Simulation summary

According to r2SCAN+rVV10, Na4SrSi2Te6 in C2, no. 5 has a b-axis electron effective mass of 0.40 m0, an electron effective mass along a direction 8° from [100] of 0.48 m0 and a conduction-band effective mass at 8° from the normal to the (001) plane of 0.91 m0.
At the r2SCAN+rVV10 level, RbMnCrSe3 in P2_1/m, no. 11 shows a b-axis electron effective mass of 3.4 m0, a conduction-band effective mass at 3° from the normal to the (001) plane of 11 m0 and an electron effective mass along a direction 3° from [100] of 36 m0.
According to r2SCAN+U, Sr3Fe2O5Cl2 in I4/mmm, no. 139 has an electron eff. mass (ab plane) of 20 m0.
According to DFT-r2SCAN, Sr3B2N4 in P2_12_12_1, no. 19 has an effective electron mass in the c direction of 0.45 m0, a me* along a of 0.48 m0 and a b-axis electron effective mass of 0.49 m0.
According to r2SCAN+rVV10, Ca2BrCl3 in R-3m, no. 166 has an electron eff. mass (ab plane) of 0.86 m0 and an effective electron mass in the c direction of 0.88 m0.
According to r2SCAN+rVV10, C12H11N5O6S in P-1 has a me* at 14° from b of 3.3 m0 and an electron mass in a direction 16° away from the perpendicular to the b–c plane of 9.7 m0.
At the r2SCAN+U level, MnNbVO6 in P21/m shows a b-axis electron effective mass of 3.4 m0.
According to r2SCAN+rVV10, C5H6N10O in P-1 has a me* at 2° from b of 5.3 m0 and an effective electron mass at 19° to the [10−1] direction of 31 m0.
According to r2SCAN+rVV10, BiBrCl2 in Cm, no. 8 has a b-axis electron effective mass of 0.61 m0, an electron effective mass along a direction 2° from [100] of 0.72 m0 and a conduction-band effective mass at 2° from the normal to the (001) plane of 6.0 m0.
At the r2SCAN+rVV10 level, C14H8S4 in P-1 shows an effective electron mass at 3° to the [01−1] direction of 1.9 m0, an effective electron mass at 9° to the [011] direction of 9.6 m0 and an electron mass in a direction 8° away from the perpendicular to the b–c plane of 24 m0.
At the r2SCAN+rVV10 level, Fr3KCl4 in Cmmm shows an effective electron mass in the c direction of 0.38 m0, a b-axis electron effective mass of 0.39 m0 and a me* along a of 0.40 m0.
At the r2SCAN+rVV10 level, Rb3SnBr6 in R-3, no. 148 shows an electron eff. mass (ab plane) of 2.3 m0 and an effective electron mass in the c direction of 2.7 m0.
According to r2SCAN+U, Mn3Cr2Sb(PO4)6 in P1 has an effective electron mass at 6° to the [11−1] direction of 2.4 m0 and an effective electron mass at 9° to the [1−11] direction of 5.5 m0.
According to DFT-r2SCAN, BaCl2F8 in I-4, no. 82 has an electron eff. mass (ab plane) of 6.4 m0 and an effective electron mass in the c direction of 8.9 m0.
At the r2SCAN+rVV10 level, CaC2S2O6F6 in R-3, no. 148 shows an electron eff. mass (ab plane) of 0.71 m0 and an effective electron mass in the c direction of 2.1 m0.
According to DFT-r2SCAN, Na2ScSbS4 in Imma has a me* along a of 0.53 m0, a b-axis electron effective mass of 0.75 m0 and an effective electron mass in the c direction of 3.3 m0.
At the r2SCAN+rVV10 level, C17H14O4 in P-1, no. 2 shows a me* at 8° from the (010) plane normal of 1.1 m0, an effective electron mass at 8° to the [101] direction of 5.5 m0 and an electron mass in a direction 28° away from the perpendicular to the b–c plane of 34 m0.
According to r2SCAN+rVV10, Na2TlPuI6 in R3, no. 146 has an electron eff. mass (ab plane) of 31 m0 and an effective electron mass in the c direction of 24 m0.
According to r2SCAN+U, α-BiFeO3 has an electron eff. mass (ab plane) of 5.3 m0 and an effective electron mass in the c direction of 4.4 m0.
At the r2SCAN+rVV10 level, RbOH·3H2O in P2_1/c, no. 14 shows an effective electron mass at 19° to the [101] direction of 0.49 m0 and an electron mass transverse to that direction of 0.50 m0.
According to r2SCAN+rVV10, CsCuIrBr6 in C2, no. 5 has an electron mass in a direction 2° away from the perpendicular to the b–c plane of 6.1 m0, an electron effective mass me* at 2° from c of 10 m0 and a b-axis electron effective mass of 18 m0.
According to r2SCAN+rVV10, C16H14O2S in P-1, no. 2 has an effective electron mass at 4° to the [011] direction of 6.8 m0, a me* at 26° from b of 7.8 m0 and an electron mass in a direction 8° away from the perpendicular to the b–c plane of 35 m0.
At the DFT-r2SCAN level, Nb2P4O15 in P2_1, no. 4 shows an effective electron mass in the c direction of 4.2 m0, a b-axis electron effective mass of 7.6 m0 and a me* (⊥ bc) of 30 m0.
According to DFT-r2SCAN, Ba6SrZr(BO3)6 in R-3, no. 148 has an electron eff. mass (ab plane) of 19 m0 and an effective electron mass in the c direction of 18 m0.
According to DFT-r2SCAN, Cs2KSn2F7 in C2/m has an electron effective mass me* at 5° from c of 0.56 m0, a b-axis electron effective mass of 0.75 m0 and an electron mass in a direction 5° away from the perpendicular to the b–c plane of 0.78 m0.
According to r2SCAN+U, NaUBr5 in C2/c, no. 15 has a b-axis electron effective mass of 35 m0.
According to DFT-r2SCAN, YSeF in P21/m has a b-axis electron effective mass of 0.42 m0, a me* along a of 2.4 m0 and a me* (⊥ ab) of 16 m0.
At the DFT-r2SCAN level, K2PtPu3O12 in P1, no. 1 shows a me* at 15° from the (010) plane normal of 3.6 m0, an effective electron mass at 11° to the [10−1] direction of 5.6 m0 and an effective electron mass at 11° to the [111] direction of 12 m0.
At the DFT-r2SCAN level, DyCd2SbO6 in R3 shows an electron eff. mass (ab plane) of 0.29 m0 and an effective electron mass in the c direction of 0.32 m0.
According to r2SCAN+rVV10, C8H11ClCoN3O5P in C2/m, no. 12 has a b-axis electron effective mass of 7.7 m0.
At the r2SCAN+rVV10 level, Cs2PaI2Br4 in C2/m, no. 12 shows a me* along a of 4.3 m0 and a b-axis electron effective mass of 11 m0.
At the r2SCAN+U level, FeAu2ScO6 in C2/c, no. 15 shows a b-axis electron effective mass of 0.46 m0, an electron effective mass along a direction 6° from [100] of 1.6 m0 and a conduction-band effective mass at 6° from the normal to the (001) plane of 16 m0.